First-principles data

Within r²SCAN, Al3B4N7 in R3m, #160 is found to have a volume of the conventional unit cell (hexagonal axes, Z = 3) of 329.8 Å³.

In in Fm-3m was studied in GGA-PBEsol, where its volume of the conventional unit cell (4 atoms) equals 102.4 Å³ and its volume per atom equals 25.61 Å³.

Within HSE, intermetallic RhRu4Ni3 in P2/m, #10 is found to have a volume of the conventional unit cell of 99.29 Å³ and a number of atoms in the cell of 8.

K2PtTe2 in Immm was studied in MS-PBEl, where its volume of the conventional unit cell equals 342.0 Å³ and its number of formula units Z equals 2.

Within revPBE+D3, TmNi2B2C in I4/mmm, #139 is found to have a volume of the conventional unit cell (12 atoms) of 124.1 Å³.

LaY4Mg5 in P4/mmm was studied in r²SCAN, where its volume of the conventional unit cell (10 atoms) equals 284.6 Å³ and its volume per atom equals 28.46 Å³.

Within GGA-PBEsol, the yttrium aluminum nitride Y2AlN3 in Immm, #71 is found to have a volume of the conventional unit cell of 150.5 Å³, a number of atoms in the cell of 12 and a volume per atom of 12.54 Å³.

Within GGA-PBEsol, infinite-layer CaCuO2 is found to have a volume of the conventional unit cell of 46.12 Å³, a number of atoms in the cell of 4 and a volume per atom of 11.53 Å³.

Within r²SCAN, CoNi3SiGe in P-6m2, #187 is found to have a volume of the conventional unit cell of 66.12 Å³ and a number of atoms in the cell of 6.

Within SCAN, the magnesium cadmium mercury sulfide Mg4CdHgS6 in P2/m, #10 is found to have a volume of the conventional unit cell of 223.0 Å³ and a number of formula units Z of 1.

the calcium nickel silicide CaNiSi in P4/nmm, #129 was studied in GGA-PBEsol, where its volume of the conventional unit cell equals 107.9 Å³ and its number of formula units Z equals 2.

Ga2BNAs2 in Cm, #8 was studied in HSE, where its volume of the conventional unit cell equals 188.3 Å³, its number of formula units Z equals 2 and its volume per atom equals 15.69 Å³.